DFT results

1. Hf4N3 (space group R3m): r²SCAN net magnetization 0.1 μ_B/atom
2. Ba₂CaBiO₆ (space group R-3): r²SCAN net magnetization 0.1 μ_B/atom
3. Ca₃MgTcO₆ (space group R-3c): r²SCAN net magnetization 0.0 μ_B/atom
4. MnNiRhGe (space group I-4m2): r²SCAN net magnetization 1.1 μ_B/atom
5. LiAgMgI₄ (space group I-4): r²SCAN net magnetization 0.0 μ_B/atom
6. LaCr2C2 (space group Fddd): r²SCAN net magnetization 0.0 μ_B/atom
7. Mg₂HfSn₂Se₈ (space group P2₁): r²SCAN+rVV10 net magnetization 0.0 μ_B/atom
8. dhcp iron(I) hydride (space group P6₃/mmc), (11-20) facet, film 3.9 angstroms in thickness: PBEsol net magnetization 1.1 μ_B/atom
9. Sc₃Fe₂Ge₃ (space group Cmcm): r²SCAN net magnetization 0.0 μ_B/atom
10. NiCo₅Al₄ (space group P4/mmm), at 5 GPa: r²SCAN net magnetization 0.3 μ_B/atom
11. Dy₂MgS₄ (space group I-42d): r²SCAN (remark: 4f moments left out) net magnetization 0.0 μ_B/atom
12. CoMn3O8 (space group R-3m): r²SCAN+U+rVV10 net magnetization 0.8 μ_B/atom
13. Ni₂RhP (space group Cmcm): r²SCAN net magnetization 0.0 μ_B/atom
14. MgCr₄S₈ (space group R3m): r²SCAN net magnetization 0.8 μ_B/atom
15. Ba₂Al (space group I4/mmm): r²SCAN+rVV10 net magnetization 0.0 μ_B/atom
16. CdInGeAsSeCl2 (space group P3m1): r²SCAN net magnetization 0.0 μ_B/atom